Computed values

compound	space group	method	result
CuInSr	C2/m	DFT-r2SCAN	E_above_hull 54 meV per atom; cohesive energy 3.02 eV atom⁻¹; DOS at the Fermi level 0.57 per eV per atom; bare electronic specific heat coefficient γ 3.99 mJ/(mol K²); density 5.66 g/cm3
Ge3La5P	P63/mcm	DFT-r2SCAN	E_above_hull 91 meV per atom; cohesive energy 4.92 eV atom⁻¹; DOS at the Fermi level 0.05 per eV per atom; bare electronic specific heat coefficient γ 1.17 mJ/(mol K²); density 5.95 g/cm3
P4Rh6Yb	P-6	DFT-r2SCAN	E_above_hull 35 meV per atom; cohesive energy 5.34 eV atom⁻¹; DOS at the Fermi level 0.79 per eV per atom; bare electronic specific heat coefficient γ 20.6 mJ/(mol K²); density 9.73 g/cm3; DFT+SOC formation energy -0.954 eV atom⁻¹
Au2BaSi2	P4/nmm	DFT-r2SCAN	E_above_hull 65 meV per atom; cohesive energy 4.11 eV atom⁻¹; DOS at the Fermi level 0.46 per eV per atom; bare electronic specific heat coefficient γ 5.35 mJ/(mol K²); density 9.14 g/cm3; DFT+SOC formation energy -0.494 eV atom⁻¹